Computed values

Q: What does hybrid DFT (HSE06) give for LuCrO2 in P2/c?
A: The largest magnitude of the magnetisation integrated over one Cr-centred atomic sphere is 3.12 μB.

Task: estimate the r2SCAN+rVV10 result for Ag2MgInTe4 in I-4.
Answer: bulk elastic modulus 44 GPa

Task: estimate the DFT (LDA) result for ZrIrPtNi in Pmmm.
Answer: net spin moment 0.00 μB per atom

Task: estimate the r2SCAN+rVV10 result for C17H15N3S2 in P-1.
Answer: hull distance 219 meV per atom, atomisation energy per atom 5.02 eV/atom and calculated density 1.47 g/cm³

Q: What does r2SCAN with HSE06's shift give for Hf-Al-Zr-O-N glass (cation ratio Hf:Al:Zr = 79:13:8, N/(N+O) = 0.29) (remark: a learned potential made the glass)?
A: The calculated optical band gap Eg from the Tauc plot is 3.668 eV and the refractive index at 633 nm is 2.300.

Task: estimate the DFT (r2SCAN) result for BaCaCuGe3 in Fmmm.
Answer: imaginary part of the dielectric constant due to interband transitions at 0.5 eV 9.5, imaginary part of the dielectric constant due to interband transitions at 0.75 eV 12, imaginary part of the dielectric constant due to interband transitions at 1 eV 20, imaginary part of the dielectric constant due to interband transitions at 1.25 eV 14, imaginary part of the dielectric constant due to interband transitions at 1.5 eV 14 and imaginary part of the dielectric constant due to interband transitions at 2 eV 19

Task: estimate the r2SCAN+rVV10 result for C10H10CuN4O6 in P2_1/c.
Answer: magnetization 0.042 T

Task: estimate the DFT (r2SCAN) result for LaY2Rh in Cmcm.
Answer: maximum ρλ over the transport axes 31.3 ×10⁻¹⁶ Ω m² and transport spin polarization -15 %

Task: estimate the r2SCAN+U result for Sr4MnPdO8 in Cmmm.
Answer: ⟨V_Bader⟩(Sr) 16.1 Å³, ⟨V_Bader⟩(Mn) 6.5 Å³, ⟨V_Bader⟩(Pd) 10.2 Å³ and ⟨V_Bader⟩(O) 13.2 Å³

Task: estimate the r2SCAN+rVV10 result for LiTcBr6 in C2/m.
Answer: volume 26.7 Å³ per atom

Task: estimate the r2SCAN+U+rVV10 shifted to the HSE06 gap result for CoCl2·4H2O in P2_1/c.
Answer: optical absorption edge at 1 μm⁻¹ (direct transitions only) 5.22 eV, calculated optical absorption onset relative to Eg 0.33 eV, optical absorption edge at 10 μm⁻¹ (direct transitions only) 6.23 eV, direct optical absorption coefficient α at λ = 589 nm 0.00 per μm and theoretical maximum power conversion efficiency of a 0.5 μm thick solar cell from direct absorption 0.0 %

Q: What does DFT (r2SCAN) give for TiRhNi2 in I4/mmm (fixed TiRhCu2 cell)?
A: The lowest q = 0 optical phonon frequency ν_opt (minus sign if imaginary) is 133.1 cm⁻¹.

Task: estimate the DFT (r2SCAN) result for TaNb4Cu4Si4 in I4/m.
Answer: CIE 1976 lightness 76, CIELAB a* (+ red, − green) 1, b* coordinate in CIELAB colour space 3 and CIE 1976 a,b chroma 3

Task: estimate the WC result for LaY2B6 in R-3m (+2% biaxial strain in the (0001) plane).
Answer: density of states within about 0.2 eV of the Fermi energy 0.418 states/eV per atom

Task: estimate the DFT (r2SCAN) result for TaP (tantalum monophosphide) in I4_1md (-3.6% strain along the [001] axis, no transverse cell relaxation).
Answer: mean NN distance 2.489 angstrom, smallest first-neighbour distance of phosphorus 2.489 angstrom and longest P–neighbour distance in the first coordination sphere 2.514 angstrom

Task: estimate the r2SCAN+rVV10 result for CaLaSeS in R3m.
Answer: CIE 1976 lightness 43, CIELAB a* (+ red, − green) -1, b* coordinate in CIELAB colour space 7 and CIE 1976 a,b chroma 7

Task: estimate the r2SCAN+U result for Rb3Ca2PuO6 in C2/m.
Answer: avg. Bader charge (Rb) 0.81 e, avg. Bader charge (Ca) 1.56 e, avg. Bader charge (Pu) 2.51 e and avg. Bader charge (O) -1.34 e

Q: What does r2SCAN+rVV10 give for C19H13CoNO5 in C2/c?
A: The H–C nearest-neighbor distance is 1.08 angstrom, the C–O nearest-neighbor distance is 1.26 angstrom, the N–O nearest-neighbor distance is 1.33 angstrom, the shortest C–C bond length is 1.37 angstrom and the Co–O nearest-neighbor distance is 2.05 angstrom.

Task: estimate the r2SCAN+rVV10 result for TaAlZrOx glass (Ta:Al:Zr = 68:25:7) (remark: a learned potential made the glass).
Answer: Cahill-Pohl lower limit to the thermal conductivity at 300 K 0.84 W/mK, κ_min (Cahill-Pohl, high-T limit) 0.91 W/mK, longitudinal speed of sound 4.39 km s⁻¹ and shear wave speed 2.43 km s⁻¹

Task: estimate the DFT (r2SCAN) result for TiCu2Ga in Fm-3m (fixed TiCu2Al cell).
Answer: electrical resistivity at 300 K 18.8 micro-ohm cm

Q: What does DFT (r2SCAN) give for BaMgIn3 in I4mm?
A: The magnitude of CQ(Mg) is 3.88 MHz and the highest ν_NQR(Mg) is 1.16 MHz.

Q: What does DFT (r2SCAN) give for Ca4Ni4Si3 in Cmcm?
A: The width of the photon-energy range with hyperbolic dispersion is 0.60 eV and the average imaginary part of the interband relative permittivity (800–2500 nm) is 20.

Task: estimate the DFT (r2SCAN) result for Cr2ZrSe4 in C2/m.
Answer: elastic constant C11 150 GPa, elastic constant C12 44.2 GPa, elastic constant C13 37.7 GPa, elastic constant C22 119 GPa, elastic constant C23 42.1 GPa and elastic constant C33 110 GPa

Task: estimate the hybrid DFT (HSE06) result for GaCu3 in Pm-3m.
Answer: formation energy per atom -0.12 eV/atom

Task: estimate the r2SCAN+rVV10 shifted to the HSE06 gap result for α-hafnium nitride iodide.
Answer: calculated optical absorption onset relative to Eg 0.22 eV, optical absorption edge at 10 μm⁻¹ (direct transitions only) 4.24 eV, direct optical absorption coefficient α at λ = 589 nm 0.00 per μm and theoretical maximum power conversion efficiency of a 0.5 μm thick solar cell from direct absorption 7.4 %

Q: What does DFT (r2SCAN) give for Ta3B2P in P6_3/mmc?
A: The bulk elastic modulus is 240 GPa.

Task: estimate the DFT (r2SCAN) result for LiSiS2 in P2/m.
Answer: n(Si 3p) per atom summed over filled states 2.3, n(S 3p) per atom summed over filled states 4.8 and DOS-weighted average of E − E_VBM over occupied S 3p states -2.71 eV

Task: estimate the DFT (r2SCAN) result for Ta3ZnC2 in P63/mmc.
Answer: Ta–C nearest-neighbor distance 2.15 angstrom and Ta–Zn nearest-neighbor distance 2.83 angstrom

Task: estimate the DFT (r2SCAN) result for Mg3Rh3Bi in R-3m.
Answer: elastic constant C11 200 GPa, elastic constant C12 90.2 GPa, elastic constant C13 67.5 GPa, elastic constant C33 163 GPa, elastic constant C44 41.9 GPa and elastic constant C14 9.8 GPa

Q: What does r2SCAN+rVV10 give for F-43m CdTe(110) on Cc Ga2Se3(010)?
A: The ideal work of separation is 0.37 J/m^2, the shortest interatomic distance across the interface is 2.67 angstrom and the interface dipole (ID) is -0.40 eV.

Q: What does r2SCAN + SOC give for CaMg2OsH8 in P-3m1?
A: The SOC-corrected r2SCAN band gap is 3.45 eV.

Q: What does hybrid DFT (HSE06) give for KGdS2 in R-3m?
A: The HSE06 birefringence at 193 nm is 0.190 and the 193 nm refractive index calculated with the HSE06 hybrid functional is 2.27.